Calculations on ScHfZr4Si4 [P4/m] with DFT (r2SCAN) yield a magnetic moment of 1.19 μB per formula unit.